DFT results

compound; symmetry; system; theory; remark; result
lead cadmium tin sulfide Pb₂CdSnS₄; No. 10; -; GGA-PBEsol; -; enthalpy of formation -0.51 eV per atom
iron gallium germanide Fe₄Ga₃Ge; No. 123; -; GGA-PBEsol; -; magnetization M 0.20 μ_B/atom
barium titanium nitride BaTiN₂; No. 129; -; the RPA on a reaction (on r2SCAN's orbitals, with some energies from r2SCAN); with the correction of another form of a product; −ΔE_RPA for O₂ uptake 7.71 eV per molecule
BrGd₃S₈Si₂; No. 15; -; r²SCAN; -; "maximum integrated spin magnetization within an atomic sphere 6.99 μ_B; energy of the lowest competing magnetic order relative to the lowest altermagnetic order -0.2 meV per magnetic atom"
Bi₆O₂₀P₄Sr; No. 2; O interstitial; HSE; further charges may be stable; "triple donor level (3+/2+) above E_v 0.75 eV; triple donor level (3+/2+) below E_c 4.18 eV; transition level (2+/0) above E_v 0.96 eV; transition level (2+/0) below E_c 3.97 eV; transition level (0/2-) above E_v 2.24 eV; transition level (0/2-) below E_c 2.70 eV"
Hf₀.₅₁Zr₀.₂₃Nb₀.₁₈Si₀.₀₈Ox glass; -; -; r2SCAN+rVV10; a learned potential made the glass; "volumetric mass density 7.002 g/cc; E-modulus 123.072 GPa; cation coordination number (mean) 6.214; avg. bond length 2.070 Å; per-atom formation energy -3.460 eV per atom"
Pt5Se8Te2; P3m1; neutral Pt-on-Te antisite (site 1 of 2), 45-atom cell; HSEsol; -; density of electronic states g(E) within roughly 0.4 eV on either side of the Fermi level 0.166 states/eV per atom
L12 PdPt₃; -; on the lattice of Pt3Ag; r²SCAN; -; "minimum optical phonon frequency ω_min at the Γ point (imaginary modes negative) 112.5 1/cm; EPC constant λ 0.590; mean free path of electrons at 300 K 5.023 nm"
rhombohedral aluminum carbide(0001) surface; -; atoms: as cut; r2SCAN+rVV10; -; "surface ionization energy (IE) calculated with a semilocal XC functional 3.65 eV; surface electron affinity (semilocal DFT) 1.97 eV"
nickel gallium antimonide Ni₅Ga₂Sb; No. 139; -; r²SCAN; -; "Ni 3d contribution to N(E_F) in states per eV per Ni atom 0.53; Ga 4s contribution to N(E_F) in states per eV per Ga atom 0.028; Ga 4p contribution to N(E_F) in states per eV per Ga atom 0.21; Sb 5s contribution to N(E_F) in states per eV per Sb atom 0.038; Sb 5p contribution to N(E_F) in states per eV per Sb atom 0.35"
C₁₀H₂₈N₃₂O₈; No. 2; -; r2SCAN+rVV10; -; "electron DOS effective mass 10 m₀; effective DOS N_c (T = 300 K) 7.9e+20 per cm³; energy difference between the first and second conduction bands 0.00 eV; effective mass (holes) 14 m₀; hole density-of-states effective mass 8.3 m₀; effective valence band density of states (300 K) 6e+20 per cm³"
sulfur dioxide (SO₂); No. 41; -; HSE; -; "calculated minimum direct band gap 4.87 eV; calculated E_g^SOC 4.09 eV"